First-principles data

When ReTa2S2Se4 (No. 156) is calculated with rev-vdW-DF2, the reflectance at 589 nm is 30.49 %, the refractive index at 589 nm is 3.364, the extinction coefficient at 589 nm is 0.559, the refractive index at 193 nm is 1.979 and the extinction coefficient at 193 nm is 2.218. When Pb$_{3}$Au$_{2}$Zn$_{2}$P$_{4}$ (P-3m1, No. 164) is calculated with PBEsol, the reflectance at 589 nm is 56.23 %, the refractive index at 589 nm is 4.313, the extinction coefficient at 589 nm is 3.344, the refractive index at 193 nm is 1.031 and the extinction coefficient at 193 nm is 2.080.